Calculated properties

stannite Cu₂CdSiTe₄ (I4̄2m, No. 121) / r²SCAN + spin-orbit coupling (remark: The undoped crystal's own electrons and holes change the coefficient by 10 μV/K or more up to 10¹⁸ per cm³ at 600 K and up to 10¹⁹ at 900 K, and the second set's often at heavier doping and lower temperature too. Those values hang on the gap, and on giving electrons and holes the same relaxation time. r2SCAN usually makes a gap too narrow. HSE06 gives these bands a gap of 1.10 eV) / intrinsic S at room temperature -321 μV/K / intrinsic S at 600 K -191 μV/K / intrinsic S at 900 K -133 μV/K
bixbyite In₂O₃, Mg–Mg defect pair (Mg_In–Mg_In) / PBE0 / pairing energy (> 0 is attractive) for Mg_In⁰ + Mg_In⁰ → (Mg_In-Mg_In)⁰ 1.39 eV / pairing energy (> 0 is attractive) for Mg_In⁻¹ + Mg_In⁻¹ → (Mg_In-Mg_In)⁻² -0.43 eV
TlLuTe₂ (R3̄m, No. 166), native Tl interstitial (Tlᵢ) / r²SCAN+rVV10 with HSE06 band edges / number of unpaired electrons (q = +1) 0.00 / number of unpaired electrons (q = 0) 1
Y₆BiAs₃P₂ (C2/m, No. 12) / r²SCAN+rVV10 / modulus of rigidity (G) 54.5 GPa / E-modulus 133 GPa / Poisson coefficient 0.22 / volumetric mass density 5.71 g/cm³ / bulk modulus of elasticity 80.8 GPa / universal anisotropy index (5G_V/GR + KV/KR − 6) 0.62
Ba₃Au₄Ge₄ (Immm, No. 71), (114)-oriented surface / the study of adsorption in HSE06 (starting from r²SCAN's structures) / HSE06-calculated hydrogen adsorption energy ΔE_H -0.16 eV / HSE06-calculated nitrogen adsorption energy ΔE_N 0.38 eV / HSE06 adsorption energy difference ΔE_H* − ΔE_N* -0.54 eV
Ga₂TaAsO₈ (Cmmm, No. 65), -1.2% biaxial strain parallel to (010) / DFT-PBEsol / min. optical phonon freq. at Γ (imag. as negative) -87.28 cm^-1 / average high-frequency dielectric constant 4.974 / orientationally averaged refractive index in the long-wavelength limit 2.230
Sr3P14 (P21/c), Sr vacancy, site 4e at 0.2 0.16 0.39 / r²SCAN with HSE06 band edges (remark: further charges may be stable) / ZPL of the conduction-band-to-defect transition (initial charge state +2) 1.56 eV / relaxation energy for electron capture in charge state +2 0.57 eV / average phonon energy for electron capture in charge state +2 30 meV / lower bound on the electron–phonon coupling strength (Huang–Rhys S) for electron capture at defect charge +2 18.6 / classical barrier for electron capture by multiphonon emission at a center of charge +2 0.44 eV / free-to-bound emission peak (radiative electron capture, initial q = +2) 0.99 eV
SrMg₁₄NiO₁₆ (P4/mmm, No. 123) / r²SCAN+U shifted to the HSE06 gap / threshold energy for direct absorption of 1 per micrometer 5.67 eV / calculated E_onset − Eg 1.02 eV / threshold energy for direct absorption of 10 per micrometer 5.71 eV / α at 589 nm (direct transitions only) 0.00 per μm / photovoltaic efficiency limit of a 0.5 μm film from direct optical transitions 0.0 %
ordered ScP₀.₂₅As₀.₇₅ (Cmmm, No. 65) / WC / DOS near EF (about ±0.2 eV) 0.137 states/eV per atom
Pb₂AlTaO₆ (Fm3̄m, No. 225) / DFT-PBEsol / bulk modulus K 188 GPa
LiCuF₅ (C2/c, No. 15) / DFT-HSE06 / highest Cu on-site moment magnitude within atom-centered spheres 0.58 μ_B
Sr₂MnZrS₅ (Cmc2₁, No. 36) / r²SCAN and PBEsol+U / static dielectric constant κ 25.8
Ta₂V₃Ge (P6₃/mmc, No. 194) / r²SCAN, from the Fermi surface / mean plasma energy ħω_p 3.14 eV
cubic perovskite SrSiO₃ / SevenNet-l3i5 (machine-learned potential) / formation energy from the elements -2.69 eV/atom [experiment: SrSiO3 (C2/c): formation enthalpy -1633.9 kJ/mol (298 K)]
NiSeO₄ (Cmcm, No. 63) / DFT-r2SCAN / largest atom-resolved magnetic moment 1.66 μ_B / volume magnetization μ0M 0.00 T / lowest energy among non-FM spin configurations, referenced to FM -21 meV per magnetic atom
FeAlSn (I4mm, No. 107), +0.75% biaxial strain parallel to (001) / vdW-DF-cx / calculated bandgap 0.00 eV
Ag4Sn2S2Te3Se (P1) / DFT-PBEsol / bulk modulus K 49 GPa
C₁₁H₁₂F₂N₄O₃ (P2₁, No. 4) / r²SCAN+rVV10 / b-axis electron effective mass 3.5 mₑ / electron m* (∥ a) 26 mₑ
NaCu₂PSe₃S (Cm, No. 8) / DFT-PBEsol / conduction-band effective mass 0.17 mₑ
BaMg9Ag2 (I41/amd) / DFT-r2SCAN / imaginary part of the interband dielectric function at 3 eV 6.2 / imaginary part of the interband dielectric function at 5 eV 1.5
Mg₆Bi₂PN (Fm3̄m, No. 225), n-type conduction / HSE06 + spin-orbit coupling / thermoelectric power (TEP) at 900 K with doping of 1e+18 per cubic centimetre -347 μV/K / thermoelectric power (TEP) at 900 K with doping of 1e+19 per cubic centimetre -369 μV/K / thermoelectric power (TEP) at 900 K with doping of 1e+20 per cubic centimetre -196 μV/K
LaAlMoO₆ (P312, No. 149) / DFT-r2SCAN / formation energy from the elements -2.94 eV/atom
BaThBr₆ (Pmma, No. 51), Br-site Se (Se_Br), Wyckoff site 4i, x = 0.07, y = 0, z = 0.86 / DFT-HSE06 / (+3/+1) defect level above the top of the valence band 0.34 eV / (+3/+1) defect level below the bottom of the conduction band 3.65 eV / (+1/0) defect level above the top of the valence band 1.39 eV / donor ionization energy (+1/0) 2.60 eV / acceptor ionization energy (0/-1) 1.69 eV / (0/-1) defect level below the bottom of the conduction band 2.31 eV
HfZr2Ni2 (Pnnm) / DFT-r2SCAN / volumetric mass density 8.89 g/cm³ / E_hull (compound itself excluded from the hull) 32 meV/atom / cohesive energy Ec 5.76 eV/atom / electronic density of states at the Fermi level N(EF) 0.84 per eV per atom
rutile TiO₂ (P4₂/mnm, No. 136), Ta at an interstitial site (Taᵢ) / DD-RSH-CAM / (+5/+4) defect level above the top of the valence band 3.29 eV / (+5/+4) defect level below the bottom of the conduction band 0.78 eV
RbY(SeO₄)₂ (P3̄m1, No. 164) / DFT-HSE06 / calculated bandgap 6.08 eV
Ni₄Cu₃ (I4/mmm, No. 139), in the unit cell of Zn₄Cu₃ / PBEsol+DMFT / largest persistent d-electron local moment in the paramagnet 0.429 μ_B / max. d-shell μ_inst 1.030 μ_B / mass enhancement m*/m 2.805
Sr3ScRhO6 (R-3c) / DFT-r2SCAN / wavenumber shift per unit pressure of the highest-lying mode 4.7 cm-1/GPa / mode Grüneisen parameter γ of the highest optical phonon 0.94 / lowest mode gamma of vibrations at 50 cm-1 or higher 0.67 / bulk modulus (K) 124 GPa
LiHoPtSn (F-43m) / DFT-r2SCAN / mean Bader effective charge QB of Li 0.85 e / mean Bader effective charge QB of Ho 1.49 e / mean Bader effective charge QB of Pt -1.93 e / mean Bader effective charge QB of Sn -0.42 e
Mo₂NbSb (P4₂/mmc, No. 131) / optB88-vdW / calculated bandgap 0.00 eV
Ta4WMo (P4/mmm) / DFT-r2SCAN / a-axis resistivity at room temperature 11 micro-ohm cm / ρ (I ∥ c) at room temperature 21 micro-ohm cm
SrBr₂·6H₂O (P321, No. 150) / DFT-r2SCAN / refractive index for light polarized perpendicular to the c axis 1.598 / nc 1.551 [experiment: refractive index 1.557 (single crystal, at 589 nm, in the basal plane), refractive index 1.535 (single crystal, at 589 nm, along c)]